Computed values

Formula	Symmetry	Case	experimental value	Functional	Remark	Result
AgCl	P42/mnm	(110) surface, 22.5 Å film	AgCl (Fm-3m): surface ionisation energy = 7.55 eV (UPS)	hybrid DFT (HSE06)	doubtful: the cells may differ in a second way, such as a distortion that only some of them made, so their differences needn't come from the stated change	surface ionization potential 6.91 eV
Sc2GaAlN4	P4/mmm	-1.2% biaxial strain in the (001) plane	-	DFT-PBEsol	-	V/N 10.0 Å³ per atom
rock-salt SrO	Fm-3m	-	-	DFT (r2SCAN)	-	thermal-expansion term (dE_g/dT)_TE at 300 K 0.01 meV/K; ΔE<sub>g</sub> from zero-point lattice expansion 2 meV; thermal expansion (TE) correction to the static-lattice bandgap at 300 K 5 meV
ordered Mg<sub>0.4</sub>Cd<sub>0.6</sub>Se	I-4m2, #119	-	-	r²SCAN+rVV10	-	u<sub>rms</sub> of Mg along c at 298 K 0.131 Å; rms displacement of Mg perpendicular to c at 298 K 0.128 Å; u<sub>rms</sub> of Cd along c at 298 K 0.143 Å; rms displacement of Cd perpendicular to c at 298 K 0.140 Å; u<sub>rms</sub> of Se along c at 298 K 0.123 Å; rms displacement of Se perpendicular to c at 298 K 0.121 Å
Fe<sub>3</sub>O<sub>2</sub>F<sub>4</sub>	Pm, #6	-	-	r²SCAN+U shifted to the HSE06 gap	-	index of refraction at 589 nm along a principal axis tilted 35° from a 1.91; refractive index at 589 nm at 36° to the c axis 2.14; real part of the refractive index for E ∥ b at 589 nm 2.29
P42/mnm MnF2(100) on I4/mmm Ba2ZrS4(001)	-	-	-	r²SCAN+rVV10	-	ideal work of separation 0.95 J/m^2; minimum distance across the interface d<sub>min</sub> 2.47 Å; interface dipole 1.71 eV
Pu<sub>3</sub>CuK<sub>4</sub>O<sub>12</sub>	I4/mmm, #139	-	-	r²SCAN+U	-	d<sub>NN</sub>(Pu–O) 1.86 Å; d<sub>NN</sub>(Cu–O) 2.12 Å; d<sub>NN</sub>(K–O) 2.92 Å
Tm5Re2O12	C2/m	-	-	DFT (r2SCAN)	-	abs(m<sub>s</sub>) on Re (SOC, no 4f moments) 0.23 μ_B; net spin magnetisation M<sub>spin</sub> of the non-4f electrons with SOC 0.96 μB per formula unit
Ag5Al4	P-1	+1.5% uniaxial strain along [001], other dimensions held	-	AM05	-	density of electronic states g(E) within roughly 0.2 eV on either side of the Fermi level 0.225 states/eV per atom
Co<sub>3</sub>MoSi<sub>4</sub>	R3, #146	+3% biaxial strain in the (10-10) plane, other dimensions held	-	MACE-MPA-0 (machine-learned potential)	-	energy relative to the unstrained structure 29.04 meV/atom; mean in-plane stress (negative in compression) 12.03 GPa
GaGeBi2	P63/mmc	-	-	r²SCAN+rVV10	-	calculated band gap 0.00 eV
Ca<sub>5</sub>SrO<sub>6</sub>	C2/m, #12	N replacing O (N<sub>O</sub>), site 4i at 0.26 0 0.74, in the growth that favours it most	-	r²SCAN with HSE06 band edges	further charges may be stable	energy of defect formation with the Fermi level at the gap centre 1.09 eV
Mg2CdZnO4	R3m	+2% uniaxial strain along [0001]	-	MACE-MPA-0 (machine-learned potential)	-	V/N 10.8 Å³ per atom
MgCa<sub>2</sub>Ba<sub>2</sub>	I4/mmm, #139	-	-	DFT (r2SCAN)	-	Ba 5p electron count per atom (filled states) 6.0; normalized first moment of the occupied Ba 5p projected density of states about E<sub>F</sub> -14.38 eV
Ti<sub>2</sub>SbS<sub>6</sub>	C2/m, #12	-	-	r²SCAN+rVV10	-	DOS at the Fermi level (SOC included) 0.23 per eV per atom
Ba2Al7Sn	P-4m2	-	-	DFT (r2SCAN)	-	unscreened Drude plasma energy 4.57 eV; unscreened plasma energy (minimum over polarisation directions) 1.79 eV; energy of the lowest plasmon mode 11.96 eV; solar absorptance α<sub>s</sub> (opaque) 38 %; luminous transmittance of a 10 nm thick film 14 %; width of the energy range where the principal components of Re ε differ in sign 0.13 eV
Ba2InAlSe5	Cmc21	-	-	r²SCAN+rVV10	-	B<sub>0</sub> 42 GPa
MoS<sub>2</sub>	P6<sub>3</sub>mc, #186	-	-	MGGAC	-	density of electronic states g(E) within roughly 0.2 eV on either side of the Fermi level 0.394 states/eV per atom
Ga<sub>4</sub>Au<sub>3</sub>IrSr<sub>2</sub>	P-4m2, #115	-	-	DFT (r2SCAN)	-	DOS at the Fermi level (SOC included) 0.45 per eV per atom
Bi4V2O11	P-1	interstitial Bi, in the growth that favours it most	-	r²SCAN with HSE06 band edges	further charges may be stable	defect formation energy at the valence band maximum (q = +3) -3.26 eV; defect formation energy at the valence band maximum (q = +1) 1.78 eV
PtSi<sub>2</sub>	C2/m, #12	-	-	DFT (r2SCAN)	-	C<sub>46</sub> -6.6 GPa
(110) Ti<sub>3</sub>GeC surface	Cmcm, #63	6.0 Å film	-	vdW-DF2	doubtful: it includes the strain energy of another functional's geometry	surface formation energy 1.96 J/m^2
Ir<sub>3</sub>Cr	P6<sub>3</sub>/mmc, #194	-	-	DFT (r2SCAN)	-	average Cr Bader charge 1.11 e; average Ir Bader charge -0.37 e
Er5Si4	P21/c	-	-	DFT (r2SCAN)	-	ρ × λ (worst axis) 146 ×10⁻¹⁶ Ω m²; transport spin polarisation 16 %